First-principles data

We ran r²SCAN on Hf6Co5Cu in Immm, No. 71 and found that its net moment is 0.35 μB/atom.